ordered Sc0.5Al0.5N (#166); PBEsol; volume of the conventional unit cell (hexagonal axes) 117.1 Å³; number of atoms in the cell 12